First-principles data

r2SCAN gives Mn2MgSr2Sb2O2 (I4/mmm, no. 139) a volume of the conventional unit cell (Z = 2) of 358.2 Å³.
r2SCAN predicts that barium zinc sulfide (BaZn2S3) (Pbcn, no. 60) has a volume of the conventional unit cell (Z = 4) of 590.6 Å³.
r2SCAN gives Rb24Pb7RuF48 (P-1) a volume of the conventional unit cell of 1610 Å³, a number of atoms in the cell of 80 and a volume per atom of 20.12 Å³.
r2SCAN+U+rVV10 predicts that CuSiO3 (copper(II) metasilicate) (P4/m, no. 83) has a volume of the conventional unit cell of 281.2 Å³ and a number of atoms in the cell of 20.